First-principles data

At the r2SCAN+rVV10 level, β-Ga2O3 (C2/m) shows a conventional cell volume of 208.4 Å³ and a number of formula units Z of 4.
At the DFT-r2SCAN level, 3C-aluminum nitride shows a conventional cell volume of 83.44 Å³, a number of atoms in the cell of 8 and a volume per atom of 10.43 Å³.
At the DFT-PBE level, Mn6PAs3 (Cmc21) shows a conventional cell volume of 552.8 Å³ and a number of formula units Z of 4.
At the DFT-PBEsol level, Mg2InRu3Ir3Sn3 (Imm2) shows a conventional cell volume of 377.3 Å³ and a number of atoms in the cell of 24.
According to rVV10, vanadium ditelluride (P63mc) has a conventional cell volume of 161.1 Å³, a number of atoms in the cell of 6 and a volume per atom of 26.86 Å³.
At the DFT (LDA) level, ordered Si0.5Sn0.5 (P63mc) shows a conventional cell volume (4 atoms) of 104.9 Å³ and a volume per atom of 26.22 Å³.
According to PET-OMat-S (machine-learned potential), In4NSb3 (Cm) has a conventional cell volume of 485.3 Å³, a number of atoms in the cell of 16 and a volume per atom of 30.33 Å³.
At the DFT-r2SCAN level, Cd2SSe (R-3m) shows a conventional cell volume (hexagonal axes) of 260.7 Å³ and a number of formula units Z of 3.